Calculated properties

Within r²SCAN, Ca2MgMoO6 (P21/c) (at 600 K) is found to have a cubic forces at classical thermal displacements percent of harmonic of 21, a four phonon percent of heat carrying phonons scattering of 14 and a tunnelling percent of conductivity of 30.
Within r²SCAN+U, double perovskite Ca2NiWO6 (at 300 K) is found to have a cubic forces at classical thermal displacements percent of harmonic of 15, a four phonon percent of heat carrying phonons scattering of 6 and a tunnelling percent of conductivity of 9.
Ni5Ge3 (C2/c, #15) (at 300 K) was studied in r²SCAN, where its cubic forces at classical thermal displacements percent of harmonic equals 20, its four phonon percent of heat carrying phonons scattering equals 18 and its tunnelling percent of conductivity equals 37.
Within r²SCAN+U, MgNiO3 (R-3, #148) (at 300 K) is found to have a cubic forces at classical thermal displacements percent of harmonic of 12, a four phonon percent of heat carrying phonons scattering of 3 and a tunnelling percent of conductivity of 1.
Within r²SCAN, GdNbO4 (C2/c) (at 600 K) is found to have a cubic forces at classical thermal displacements percent of harmonic of 20, a four phonon percent of heat carrying phonons scattering of 16 and a tunnelling percent of conductivity of 23.
Within r²SCAN, chalcopyrite MgSiAs2 (at 300 K) is found to have a cubic forces at classical thermal displacements percent of harmonic of 17, a four phonon percent of heat carrying phonons scattering of 10 and a tunnelling percent of conductivity of 1.
Within r²SCAN, Ba2Ta2TeO10 (Pbca, #61) (at 300 K) is found to have a cubic forces at classical thermal displacements percent of harmonic of 13, a four phonon percent of heat carrying phonons scattering of 5 and a tunnelling percent of conductivity of 14.
Within r²SCAN+rVV10, Cs2Au2SnS4 (Fddd) (at 300 K) is found to have a cubic forces at classical thermal displacements percent of harmonic of 22, a four phonon percent of heat carrying phonons scattering of 14 and a tunnelling percent of conductivity of 13.
LiBaSb (P6_3/mmc, #194) (at 600 K) was studied in r²SCAN+rVV10, where its cubic forces at classical thermal displacements percent of harmonic equals 25, its four phonon percent of heat carrying phonons scattering equals 31 and its tunnelling percent of conductivity equals 4.
Within r²SCAN, TlPt2S3 (P-3m1, #164) (at 300 K) is found to have a cubic forces at classical thermal displacements percent of harmonic of 16, a four phonon percent of heat carrying phonons scattering of 11 and a tunnelling percent of conductivity of 7.
CaAl4O7 (C2/c, #15) (at 600 K) was studied in r²SCAN, where its cubic forces at classical thermal displacements percent of harmonic equals 20, its four phonon percent of heat carrying phonons scattering equals 13 and its tunnelling percent of conductivity equals 20.
AlSiP (R3m, #160) (at 600 K) was studied in r²SCAN, where its cubic forces at classical thermal displacements percent of harmonic equals 21, its four phonon percent of heat carrying phonons scattering equals 15 and its tunnelling percent of conductivity equals 0.00.
ZnInGaSe4 (I-4, #82) (at 600 K) was studied in r²SCAN+rVV10, where its cubic forces at classical thermal displacements percent of harmonic equals 27, its four phonon percent of heat carrying phonons scattering equals 15 and its tunnelling percent of conductivity equals 3.
Within r²SCAN+rVV10, In2VTe4 (P-3m1) (at 600 K) is found to have a cubic forces at classical thermal displacements percent of harmonic of 29, a four phonon percent of heat carrying phonons scattering of 17 and a tunnelling percent of conductivity of 2.
Within r²SCAN, CaCuAs (P6_3/mmc, #194) (at 300 K) is found to have a cubic forces at classical thermal displacements percent of harmonic of 20, a four phonon percent of heat carrying phonons scattering of 9 and a tunnelling percent of conductivity of 3.
Ca9Sn3N2 (P-3m1, #164) (at 300 K) was studied in r²SCAN, where its cubic forces at classical thermal displacements percent of harmonic equals 16, its four phonon percent of heat carrying phonons scattering equals 9 and its tunnelling percent of conductivity equals 7.
Within r²SCAN+rVV10, La3CuGeSe7 (P6_3, #173) (at 600 K) is found to have a cubic forces at classical thermal displacements percent of harmonic of 26, a four phonon percent of heat carrying phonons scattering of 8 and a tunnelling percent of conductivity of 22.
Within r²SCAN, Ba5B4O10F2 (C2/c, #15) (at 300 K) is found to have a cubic forces at classical thermal displacements percent of harmonic of 15.
Mg3SeO6 (R-3, #148) (at 300 K) was studied in r²SCAN, where its cubic forces at classical thermal displacements percent of harmonic equals 11, its four phonon percent of heat carrying phonons scattering equals 4 and its tunnelling percent of conductivity equals 5.
Nd3NiGaS7 (P6_3, #173) (at 300 K) was studied in r²SCAN, where its cubic forces at classical thermal displacements percent of harmonic equals 18, its four phonon percent of heat carrying phonons scattering equals 4 and its tunnelling percent of conductivity equals 12.
L10 FePd (P4/mmm, #123) (at 300 K) was studied in r²SCAN, where its cubic forces at classical thermal displacements percent of harmonic equals 16, its four phonon percent of heat carrying phonons scattering equals 7 and its tunnelling percent of conductivity equals 1.
HgPdP2O7 (C2/c, #15) (at 300 K) was studied in r²SCAN, where its cubic forces at classical thermal displacements percent of harmonic equals 13.
Within r²SCAN, GdAlO3 perovskite (Pnma, #62) (at 300 K) is found to have a cubic forces at classical thermal displacements percent of harmonic of 12, a four phonon percent of heat carrying phonons scattering of 5 and a tunnelling percent of conductivity of 7.
SrCa2Bi2 (P-3m1) (at 300 K) was studied in r²SCAN+rVV10, where its cubic forces at classical thermal displacements percent of harmonic equals 20, its four phonon percent of heat carrying phonons scattering equals 7 and its tunnelling percent of conductivity equals 2.
Within r²SCAN, YScCF2 (P3m1, #156) (at 300 K) is found to have a cubic forces at classical thermal displacements percent of harmonic of 14, a four phonon percent of heat carrying phonons scattering of 9 and a tunnelling percent of conductivity of 7.
Hf5Ge4 (Pnma) (at 600 K) was studied in r²SCAN, where its cubic forces at classical thermal displacements percent of harmonic equals 19, its four phonon percent of heat carrying phonons scattering equals 6 and its tunnelling percent of conductivity equals 13.
Within r²SCAN, SrCu2O4 (I4_1/a, #88) (at 600 K) is found to have a cubic forces at classical thermal displacements percent of harmonic of 22, a four phonon percent of heat carrying phonons scattering of 8 and a tunnelling percent of conductivity of 7.
Within r²SCAN+U, Ba2BiFeO6 (Fm-3m, #225) (at 600 K) is found to have a cubic forces at classical thermal displacements percent of harmonic of 26, a four phonon percent of heat carrying phonons scattering of 16 and a tunnelling percent of conductivity of 17.
Within r²SCAN+rVV10, Y2Ti2O5Te2 (I4/mmm, #139) (at 300 K) is found to have a cubic forces at classical thermal displacements percent of harmonic of 18, a four phonon percent of heat carrying phonons scattering of 5 and a tunnelling percent of conductivity of 4.
Within r²SCAN+rVV10, Cs3Sr2USe6 (C2/m, #12) (at 600 K) is found to have a cubic forces at classical thermal displacements percent of harmonic of 29, a four phonon percent of heat carrying phonons scattering of 18 and a tunnelling percent of conductivity of 20.
Within r²SCAN, Zn3FeCr8S16 (R3m) (at 600 K) is found to have a cubic forces at classical thermal displacements percent of harmonic of 24, a four phonon percent of heat carrying phonons scattering of 16 and a tunnelling percent of conductivity of 7.
Within r²SCAN+rVV10, NiGa2Te4 (P1, #1) (at 600 K) is found to have a cubic forces at classical thermal displacements percent of harmonic of 29, a four phonon percent of heat carrying phonons scattering of 17 and a tunnelling percent of conductivity of 7.